Calculated properties

| crystal | symmetry | system | method | remark | result | lab value |
|---|---|---|---|---|---|---|
| V$_{2}$Pd$_{6}$Au | C2/m, no. 12 | - | r²SCAN | - | average atomic basin volume of vanadium from Bader analysis 10.2 Å³; average atomic basin volume of palladium from Bader analysis 15.9 Å³; average atomic basin volume of gold from Bader analysis 18.3 Å³ | - |
| Ca$_{4}$Cu | Pm-3m, no. 221 | - | MACE-MPA-0 (machine-learned potential) | - | polycrystalline longitudinal sound velocity 4.289 km/s; speed of sound (shear waves, polycrystal) 2.402 km/s; θ$_{D}$^el 238.7 K | - |
| skutterudite Ge$_{3}$Ir$_{2}$S$_{3}$ | - | iridium vacancy defect ($\mathrm{v_{Ir}}$), 18f site at (0.0, 0.5, 0.75), most favorable growth conditions for the defect | r2SCAN with HSE06 band edges | further charges may be stable | formation energy in the 0 charge state with the Fermi level at the valence band maximum 2.61 eV; formation energy in the -1 charge state with the Fermi level at the valence band maximum 2.88 eV; formation energy in the -2 charge state with the Fermi level at the valence band maximum 3.73 eV; formation energy in the -3 charge state with the Fermi level at the valence band maximum 4.67 eV | - |
| NaLiFeCl$_{4}$ | Imma, no. 74 | - | HSE06 | - | maximum absolute local magnetic moment on Fe (atomic-sphere integration) 3.54 μB | - |
| Nb$_{3}$Te$_{4}$ | P6$_{3}$/m, no. 176 | - | r2SCAN+rVV10 | - | ρ$_{calc}$ 7.20 g cm⁻³; decomposition energy ΔE$_{d}$ (compound minus competing phases) -33 meV per atom; crystal binding energy relative to isolated atoms 4.89 eV/atom; N(E$_{F}$) 0.48 per eV per atom | - |
| EuZn | Pnma, no. 62 | in the unit cell of EuAg | GGA-PBEsol | - | average nearest-neighbor distance ⟨d$_{NN}$⟩ 2.920 Å; ⟨d⟩ from the Zn site to its 9 NNs 3.108 Å | - |
| IrGeP | Pmn2$_{1}$, no. 31 | p-type conduction | HSE06 + SOC | - | 300 K Seebeck coefficient when doped to 1e+18 carriers per cubic centimeter 333 μV K⁻¹; 300 K Seebeck coefficient when doped to 1e+19 carriers per cubic centimeter 167 μV K⁻¹; 300 K Seebeck coefficient when doped to 1e+20 carriers per cubic centimeter 102 μV K⁻¹; 300 K Seebeck coefficient when doped to 1e+21 carriers per cubic centimeter 66 μV K⁻¹ | - |
| Y$_{12}$Ni$_{6}$Pb | Im-3, no. 204 | (110) face, outermost layer a half layer of Pb, subsurface YNi | r²SCAN | - | surface formation energy 1.14 J m-2 | - |
| LiSnBr$_{3}$ | R3c, no. 161 | (11-20) face, 7.2 Å slab | GW (G₀W₀@r2SCAN) | - | calculated bandgap energy 5.35 eV | - |
| Ag$_{2}$SiSe$_{3}$ | Cmc2$_{1}$, no. 36 | - | r2SCAN+rVV10 | - | elastic stiffness constant C$_{11}$ 46.7 GPa; elastic stiffness constant C$_{12}$ 45.6 GPa; elastic stiffness constant C$_{13}$ 32.1 GPa; elastic stiffness constant C$_{22}$ 83.8 GPa; elastic stiffness constant C$_{23}$ 48.9 GPa; elastic stiffness constant C$_{33}$ 77.9 GPa | - |
| Mg$_{2}$MnGaN$_{4}$ | Pmn2$_{1}$, no. 31 | - | r²SCAN | - | bulk-to-shear modulus ratio 2.26; longitudinal acoustic velocity 7.80 km/s; shear sound velocity 4.12 km/s; average sound velocity 4.60 km/s; Debye temperature (Θ$_{D}$) 604 K; lower limit of lattice thermal conductivity 1.7 W/m-K | - |
| Zn2MnWO6 | R3 | - | r2SCAN+U | - | separation of the two highest valence bands in the VBM spin channel 0.00 eV | - |
| CdFe$_{2}$O$_{4}$ (cadmium ferrite) | I4$_{1}$/amd, no. 141 | neutral iron vacancy defect ($\mathrm{v_{Fe}}$), 28-site supercell | GGA-PBEsol | doubtful: the moment doesn't fit the electron count, so bands are partly filled on this k-mesh | net μ$_{spin}$ per cell 2.295 μB; largest on-site spin moment 3.593 μB | - |
| Sc$_{2}$AlC MAX phase | - | - | r2SCAN+rVV10 | - | electronic density of states near the Fermi level (within about 0.2 eV) 0.513 states/eV per atom | - |
| MoC(10-11) [P-6m2]/Ge$_{2}$Sb$_{2}$Te$_{5}$(0001) [P-3m1] | - | - | r2SCAN+rVV10 | this method failed a lab check: work of separation | W$_{sep}$ 1.27 J m-2 | - |
| HfZrPtAu | P4mm | - | WC | - | electronic density of states near the Fermi level (within about 0.4 eV) 0.727 states/eV per atom | - |
| Ba$_{2}$CuPtO$_{6}$ | P-3m1, no. 164 | - | r²SCAN | - | elastic stiffness constant C$_{11}$ 148 GPa; elastic stiffness constant C$_{12}$ 59.4 GPa; elastic stiffness constant C$_{13}$ 38.4 GPa; elastic stiffness constant C$_{33}$ 218 GPa; elastic stiffness constant C$_{44}$ -6.7 GPa; elastic stiffness constant C$_{14}$ 4.1 GPa | - |
| NiRh3Ga2 | P4/mmm | - | r²SCAN | - | average atomic basin volume of nickel from Bader analysis 10.4 Å³; average atomic basin volume of rhodium from Bader analysis 15.8 Å³; average atomic basin volume of gallium from Bader analysis 10.6 Å³ | - |
| ZrS$_{2}$ (zirconium(IV) sulfide) | Fd-3m, no. 227 | at a temperature of 300 K | r²SCAN | - | phonon thermal conductivity (κ$_{ph}$) 4.8 W/m-K; isotope-pure lattice thermal conductivity (LTC) 4.9 W/m-K; κ$_{ph}$ with boundary scattering for 100 nm grains 2.9 W/m-K; lattice thermal diffusivity 3.1 mm²/s; constant-volume heat capacity 1.57 MJ/(m³ K); heat-capacity-weighted anharmonic phonon linewidth as a percentage of frequency 3.2 | ZrS2 (P-3m1): thermal conductivity = 2.22 W/(m K) |
| TlFeP$_{3}$O$_{9}$ | P1, no. 1 | - | r2SCAN+U | - | closest P–O contact distance 1.48 Å; closest Fe–O contact distance 2.10 Å; closest Tl–O contact distance 2.83 Å | - |
| R-3m SrCN2(01-12) on Pnnm PtO2(100) | - | - | r2SCAN+rVV10 | - | W$_{sep}$ 1.47 J m-2; shortest nearest-neighbor distance across the interface 2.06 Å; potential step due to the interface dipole -3.24 eV | - |
| I-42d CuAlSe2(101) on I-42d ZnSiAs2(101), fit 2 | - | - | r2SCAN+rVV10 | this method missed its lab check | valence-band edge of the film above that of the substrate -0.55 eV; conduction-band edge of the film above that of the substrate -0.35 eV | - |
| In5AlSb6 | P-4m2 | - | GGA-PBEsol | - | calculated HOMO-LUMO gap 0.000 eV | - |
| ZrSiO$_{4}$ glass | - | nitrogen interstitial ($\mathrm{N_{i}}$), avg. over sites | HSE06 | this method missed its lab check; a learned potential made the glass | -1 → 0 charge transition level above the valence band top, atoms fixed in the relaxed structure of charge state -1 0.87 eV; -1 → 0 charge transition level below the conduction band bottom, atoms fixed in the relaxed structure of charge state -1 4.69 eV; -2 → -1 charge transition level above the valence band top, atoms fixed in the relaxed structure of charge state -2 0.82 eV; -2 → -1 charge transition level below the conduction band bottom, atoms fixed in the relaxed structure of charge state -2 4.74 eV; -2 → -3 charge transition level above the valence band top, atoms fixed in the relaxed structure of charge state -2 4.85 eV; -2 → -3 charge transition level below the conduction band bottom, atoms fixed in the relaxed structure of charge state -2 0.72 eV | - |